Computed values

| Formula | Functional | Energy change from the start [eV] |
|---|---|---|
| Si: the Si(001) surface with 1 Ge, 1 P and 3 H added, structure 0a6e70 | PBEsol | 0.46 |
| Ge: germanium with 1 B, 1 C and 1 H added, and 2 Ge removed, structure cabcd5 | PBEsol | 0.42 |
| In2O3: In2O3 with 1 Al, 1 N and 2 H added, and 1 In removed, in charge state −1, structure 679dda | PBEsol | -3.31 |
| SiC: 4H-SiC with 3 O added, structure af42e9 | PBEsol | 1.09 |
| SiO2: α-quartz with 1 B, 2 O and 1 H added, structure 81e25e | r²SCAN | -14.51 |
| HfO2: polar orthorhombic HfO2 with 1 Si, 1 Y and 1 H added, and 2 Hf removed, structure 39cae8 | PBEsol | 0.24 |
| TiN: the TiN(001) surface with 2 O and 1 H added, and 1 N removed, structure bc19de | PBEsol | 0.30 |